First-principles data

Q: What does r2SCAN+SOC give for CaLa2Ta2N6 (I4/mmm) (remark: The undoped crystal's own electrons and holes change the coefficient by 10 μV/K or more up to 10¹⁸ per cm³ at 300 K, up to 10¹⁹ at 600 K and up to 10²⁰ at 900 K, and the second set's often at heavier doping and lower temperature too. Those values, of which some even have their sign reversed, hang on the gap, and on giving electrons and holes the same relaxation time. r2SCAN usually makes a gap too narrow. HSE06 gives these bands a gap of 0.78 eV)?
A: The undoped Seebeck coefficient at room temperature is -309 uV/K, the undoped Seebeck coefficient at 600 K is -189 uV/K and the undoped Seebeck coefficient at 900 K is -144 uV/K.

Task: estimate the r²SCAN result for Sr3AgBiO6 (R-3c).
Answer: main component Vzz of the EFG tensor at Bi 4.45 ×10²¹ V/m², (Vxx − Vyy)/Vzz at the Bi site 0.00, size of the Bi NMR quadrupolar coupling CQ 45.4 MHz, frequency of the uppermost Bi NQR line 7.57 MHz, main component Vzz of the EFG tensor at O 7.67 ×10²¹ V/m² and (Vxx − Vyy)/Vzz at the O site 0.44

Task: estimate the r²SCAN result for the (110) face of Hf3TiN4 (Pm-3m) (terminated by half a layer of Hf2N2 over HfTiN2).
Answer: WF 2.47 eV

Q: What does HSE give for Rb3NpF6 (C2)?
A: The calculated lowest direct bandgap is 2.41 eV.